Calculated properties

Crystal & Symmetry & Case & Method & Remark & Result \\
\hline
amorphous Zn46In35Sn19 oxide & - & - & r²SCAN+rVV10 & a learned potential made the glass; this method failed its lab check; its conductivities tend to be low & Allen-Feldman thermal conductivity at 300 K 0.786 W/(m K); thermal diffusivity at 300 K 0.301 mm²/s \\
AuW$_2$Ti & P4$_2$/mmc & (001) surface & DFT-r2SCAN & on (001), O next to Ti, H to Ti and W & energy of H2O's fragments side by side in r2SCAN -2.55 eV \\
ZrTi2Nb & P4/mmm & - & DFT-r2SCAN & - & bulk modulus 107 GPa \\
Mo$_3$Co deposited on amorphous ZrO$_2$ & - & - & r²SCAN with HSE06 band edges & a learned potential made the glass; doubtful & hole barrier 3.867 eV \\
CdSrK$_2$P$_2$ & Pmc2$_1$ & - & r²SCAN+rVV10 & - & mean electron mass 0.19 electron masses \\
Bi$_2$CdFr$_4$ & R$\bar{3}$m & - & r²SCAN+rVV10 & - & hole mass (in the ab plane) 1.0 m_e; hole mass (along c) 1.3 m_e \\
CdMgSe$_2$ & P4/mmm & - & HSEsol & - & lowest optical phonon at the zone centre (negative if imaginary) 53.33 cm⁻¹ \\
PdIr$_4$Nb$_5$ & P4/mmm & uniaxial strain ε = -2% along [001] & DFT-r2SCAN & - & volume 15.8 Å³ per atom \\
UCuLiTe$_3$ & P2$_1$/m & - & r²SCAN+rVV10 & - & net moment 0.00 μB per atom \\
HfSe$_5$ & Cmcm & - & r²SCAN+rVV10 & - & bulk modulus 31 GPa \\
Al$_6$Ir$_3$Co$_3$Ta$_4$ & Fmm2 & Fmm2-ordered, unlike-pair fraction 75% & DFT-PBEsol & - & density of states within about 0.4 eV of the Fermi level 0.836 states/eV per atom; spin polarisation near the Fermi level -2.82 %; largest spin moment on one atom 0.596 μB \\
TlPr$_2$ & Pmmn & - & DFT-r2SCAN & - & net moment without 4f moments 0.97 μB per formula unit; magnetisation without 4f moments 0.12 T; spin polarisation at Fermi level percent without 4f moments 28 \\
C$_4$H$_{14}$Cl$_4$CuN$_2$ & P2$_1$/c & - & r²SCAN+rVV10 & - & effective density of valence states at 300 K 5.9e+20 per cm³; distance to the next valence band of its spin 0.00 eV; distance to the valence top of the other spin 0.53 eV \\
Cu7Ge & Fm-3m & - & DFT-r2SCAN & - & energy of formation 0.01 eV per atom \\
FeBiPb$_2$O$_6$ & C2/m & - & r²SCAN+U & - & energy above hull 90 meV/atom; density 9.52 g/cm³; formation energy with spin-orbit coupling -1.168 eV/atom \\
Pt$_5$RhSc$_4$ & C2/m & - & DFT-r2SCAN & - & absorption of a small sphere in water (400 to 700 nm) 16 μm²/μm³; absorption of a small sphere in water (700 to 1350 nm) 5.0 μm²/μm³ \\
orthorhombic lead(II) oxide & - & Li interstitial (Li$_{i}$) & r²SCAN+rVV10 with HSE06 band edges & - & unpaired electrons (charge +1) 0.00; unpaired electrons (charge 0) 1 \\
IrMoTaMn & F$\bar{4}$3m & - & rVV10 & - & volume 15.6 Å³ per atom \\
1L antimonene/PtTe interface & - & - & r²SCAN+rVV10 with HSE06 band edges & this method failed a lab check: a barrier's change between two contacts, against spectra & electron barrier 1.09 eV; hole barrier 0.376 eV \\
Pa$_2$Pb$_3$Se$_8$ & C2/m & - & r²SCAN + spin-orbit coupling & - & valence spin splitting 0.00 meV; valence spin splitting coefficient α 0.00 eV Å; conduction spin splitting 0.00 meV; conduction spin splitting coefficient α 0.00 eV Å \\
Pb5S2Se2Te & R3m & -2% uniaxial strain along [0001] & DFT-HSE06 & - & lattice constant a 4.382 Å; lattice constant c 52.28 Å; density 7.941 g/cm³; mean distance to the nearest neighbour 3.049 Å; shortest distance from Te to its first shell of neighbours 3.206 Å; longest distance from Te to its first shell of neighbours 3.209 Å \\
CdBeSe$_2$ & I$\bar{4}$2d & - & PET-OMAD-S (machine-learned potential) & - & lowest optical phonon at the zone centre (negative if imaginary) 62.05 cm⁻¹; mean lattice thermal conductivity at 300 K 7.720 W/(m K); lattice thermal conductivity across the c axis at 300 K 8.307 W/(m K); lattice thermal conductivity along the c axis at 300 K 6.546 W/(m K); mean lattice thermal conductivity at 300 K with a single isotope of each element 8.000 W/(m K) \\
C$_{16}$H$_{12}$BrN$_3$S & P$\bar{1}$ & - & r²SCAN+rVV10 & - & nearest neighbours (C–H) 1.08 Å; nearest neighbours (C–C) 1.22 Å; nearest neighbours (C–N) 1.34 Å; nearest neighbours (N–S) 1.61 Å; nearest neighbours (C–Br) 1.89 Å \\
C8H2Ag5N5O9 & P-1 & - & r²SCAN+rVV10 & - & electron density of states mass 2.8 m_e; effective density of conduction states at 300 K 1.2e+20 per cm³; distance to the next conduction band 0.22 eV; hole mass 8.5 m_e; hole density of states mass 7.5 m_e; effective density of valence states at 300 K 5.1e+20 per cm³ \\